Simulation summary

HSE06 gives the Al_Si-Si_N associate in beta-trisilicon tetranitride a metastable transition level above valence band (0/-1) of 3.97 eV, a metastable transition level below conduction band (0/-1) of 1.80 eV, a metastable transition level above valence band (-1/-2) of 3.47 eV and a metastable transition level below conduction band (-1/-2) of 2.31 eV. r²SCAN predicts that MgCaSi₂P₄ (I4̄) (remark: without LO-TO splitting) has a top optical phonon of 509 cm⁻¹. r2SCAN+rVV10 with HSE06 band edges gives the Ge_Sb defect in RbSb₂ (C2/m) (site 4i at 0.1 0 0.61) a unpaired electrons (charge 0) of 1 and a unpaired electrons (charge -1) of 0.00. r²SCAN predicts that Mg2Ni2Al (C2/c) has a width of hyperbolic range of 0.00 eV and a mean interband ε2 from 800 to 2500 nm of 49. HSE06 gives the Al_Sc⁰ defect (6-fold site) in AlSc₃O₆ (C2/m) (40-atom cell) a calculated widest gap near the Fermi level of 5.006 eV and a calculated gap between filled and empty levels of 5.006 eV. r2SCAN+U predicts that MoCr₂MnO₈ (Cmmm) has a log moment slope with log volume of 0.65 and a hydrostatic bulk modulus of 229 GPa. r²SCAN gives TiGeP₂O (Cc) (remark: without LO-TO splitting) a top optical phonon of 747 cm⁻¹. r2SCAN+rVV10 gives La₆Sb₅Te(131) (C2/m) (terminated by La₆Sb₅Te over La₆Sb₅Te) a surface energy of 0.67 J/m². r2SCAN+rVV10 with HSE06 band edges predicts that the Bi₂TeO₆(110)/Si₃Ge(210) [diamond structure (310)] heterojunction has a valence offset (film less substrate) of -2.51 eV and a conduction offset (film less substrate) of -0.371 eV. r²SCAN predicts that InSrSi (C2/m) has a states at the Fermi level of 0.34 per eV per atom. r²SCAN predicts that SnPdRu₂Sc₄ (R3̄m) has a bulk modulus of 127 GPa. r2SCAN+rVV10 predicts that C₆H₁₂O₁₄P₂Zn (P1̄) has an electrons per atom (filled shells, P 3p) of 1.1, a band centre from the valence band top (filled shells, P 3p) of -5.77 eV, an electrons per atom (filled shells, O 2p) of 4.9 and a band centre from the valence band top (filled shells, O 2p) of -3.83 eV.